First-principles data

| formula | symmetry | theory | result |
|---|---|---|---|
| Y8CAs3Se4 | R-3m | r²SCAN | imaginary part of the dielectric constant due to interband transitions at 3 eV 5.6; imaginary part of the dielectric constant due to interband transitions at 5 eV 8.2 |
| BaAgGe2 | Cmcm | r²SCAN | imaginary part of the dielectric constant due to interband transitions at 3 eV 10; imaginary part of the dielectric constant due to interband transitions at 5 eV 6.4 |
| Y2RhIr3Si4 | P-4m2 | r²SCAN | imaginary part of the dielectric constant due to interband transitions at 0.5 eV 27; imaginary part of the dielectric constant due to interband transitions at 0.75 eV 27; imaginary part of the dielectric constant due to interband transitions at 1 eV 29; imaginary part of the dielectric constant due to interband transitions at 1.25 eV 24; imaginary part of the dielectric constant due to interband transitions at 1.5 eV 18; imaginary part of the dielectric constant due to interband transitions at 2 eV 15 |
| LaCu4Ge2 | Cmmm | r²SCAN | imaginary part of the dielectric constant due to interband transitions at 3 eV 11; imaginary part of the dielectric constant due to interband transitions at 5 eV 8.9 |
| VRh2Cu | Fm-3m | r²SCAN | imaginary part of the dielectric constant due to interband transitions at 0.5 eV 76; imaginary part of the dielectric constant due to interband transitions at 0.75 eV 64; imaginary part of the dielectric constant due to interband transitions at 1 eV 57; imaginary part of the dielectric constant due to interband transitions at 1.25 eV 52; imaginary part of the dielectric constant due to interband transitions at 1.5 eV 38; imaginary part of the dielectric constant due to interband transitions at 2 eV 50 |
| CaYGa3 | Cmcm | r²SCAN | imaginary part of the dielectric constant due to interband transitions at 3 eV 11; imaginary part of the dielectric constant due to interband transitions at 5 eV 8.5 |
| Sr2Au6Al3 | R-3c | r²SCAN | imaginary part of the dielectric constant due to interband transitions at 0.5 eV 88; imaginary part of the dielectric constant due to interband transitions at 0.75 eV 56; imaginary part of the dielectric constant due to interband transitions at 1 eV 43; imaginary part of the dielectric constant due to interband transitions at 1.25 eV 34; imaginary part of the dielectric constant due to interband transitions at 1.5 eV 26; imaginary part of the dielectric constant due to interband transitions at 2 eV 15 |
| V2CSe2 | P-3m1 | r2SCAN+rVV10 | imaginary part of the dielectric constant due to interband transitions at 3 eV 15; imaginary part of the dielectric constant due to interband transitions at 5 eV 7.0 |
| NiPd4 | R-3m | r²SCAN | imaginary part of the dielectric constant due to interband transitions at 3 eV 11; imaginary part of the dielectric constant due to interband transitions at 5 eV 5.0 |
| NiBi | Cmcm | r²SCAN | imaginary part of the dielectric constant due to interband transitions at 0.5 eV 70; imaginary part of the dielectric constant due to interband transitions at 0.75 eV 63; imaginary part of the dielectric constant due to interband transitions at 1 eV 51; imaginary part of the dielectric constant due to interband transitions at 1.25 eV 44; imaginary part of the dielectric constant due to interband transitions at 1.5 eV 35; imaginary part of the dielectric constant due to interband transitions at 2 eV 20 |
| Na3PoS2 | Ibam | r2SCAN+rVV10 | imaginary part of the dielectric constant due to interband transitions at 0.5 eV 5.8; imaginary part of the dielectric constant due to interband transitions at 0.75 eV 1.2; imaginary part of the dielectric constant due to interband transitions at 1 eV 1.4; imaginary part of the dielectric constant due to interband transitions at 1.25 eV 1.3; imaginary part of the dielectric constant due to interband transitions at 1.5 eV 2.5; imaginary part of the dielectric constant due to interband transitions at 2 eV 2.9 |
| LaGaSi | P63/mmc | r²SCAN | imaginary part of the dielectric constant due to interband transitions at 0.5 eV 53; imaginary part of the dielectric constant due to interband transitions at 0.75 eV 42; imaginary part of the dielectric constant due to interband transitions at 1 eV 35; imaginary part of the dielectric constant due to interband transitions at 1.25 eV 31; imaginary part of the dielectric constant due to interband transitions at 1.5 eV 32; imaginary part of the dielectric constant due to interband transitions at 2 eV 15 |